DFT results

With DFT-r2SCAN, we obtain for Sn2RuY2 (space group No. 12) an energy of formation of -0.7 eV per atom.

Calculations on a random alloy of CdS0.25Te0.75 (space group P63mc) with r2SCAN+rVV10 yield an energy of formation of -0.6 eV per atom.

Calculations on Cs2Ag2ZrTe4 (space group C222) with r2SCAN+rVV10 yield an energy of formation of -0.9 eV per atom.

Calculations on TcPaH5 (space group No. 71) with DFT-r2SCAN yield an energy of formation of -0.3 eV per atom.